Computed values

Within GGA-PBEsol, SmSeO<sub>3</sub>Cl (Pnma, #62) (remark: other calculations of this phase find no net moment) is found to have a total magnetic moment of 5.00 μB per formula unit.

pyrochlore Ca<sub>2</sub>Os<sub>2</sub>O<sub>7</sub> was studied in r²SCAN, where its total magnetic moment equals 0.00 μB per formula unit.

Np<sub>2</sub>Pu<sub>3</sub>NbN<sub>6</sub> (C2/m, #12) was studied in r²SCAN, where its total magnetic moment equals 0.00 μB per formula unit.

CdSb<sub>2</sub>O<sub>6</sub> (P-31m, #162) was studied in r2SCAN+rVV10, where its total magnetic moment equals 0.00 μB per formula unit.

Within WC, Fe<sub>7</sub>Co (Im-3m, #229) is found to have a total magnetic moment of 16.70 μB per formula unit.

Within r²SCAN, manganic fluoride (MnF<sub>3</sub>) (Pm-3m, #221) is found to have a total magnetic moment of 4.0 μB per formula unit.

Within r2SCAN+rVV10, InGaSe<sub>3</sub>S<sub>2</sub> (Cc, #9) is found to have a total magnetic moment of 0.00 μB per formula unit.

Within LDA, CoPdCu<sub>2</sub>In (P3m1, #156) (remark: not the ground state) is found to have a total magnetic moment of 1.47 μB per formula unit.

KMo<sub>2</sub>O<sub>4</sub>F<sub>5</sub> (C2, #5) was studied in HSE06+D3, where its total magnetic moment equals 0.00 μB per formula unit.

Cu3Au2 (I4/mmm) was studied in optB86b-vdW, where its total magnetic moment equals 0.00 μB per formula unit.

HfNbAs (Pnma, #62) was studied in r²SCAN, where its total magnetic moment equals 0.00 μB per formula unit.

Rh<sub>3</sub>Sn<sub>2</sub>Si (P-62m, #189) was studied in r²SCAN, where its total magnetic moment equals 0.00 μB per formula unit.

Within r²SCAN, Sn<sub>7</sub>Ge<sub>3</sub>O<sub>20</sub> (Cmmm, #65) is found to have a total magnetic moment of 0.00 μB per formula unit.

SrZnOS (P63mc) was studied in r²SCAN, where its total magnetic moment equals 0.00 μB per formula unit.

gallium(II) oxide (GaO) (Pnnm, #58) was studied in rev-vdW-DF2, where its total magnetic moment equals 0.00 μB per formula unit.

MnCuGe (F-43m, #216) was studied in r²SCAN, where its total magnetic moment equals 4.04 μB per formula unit.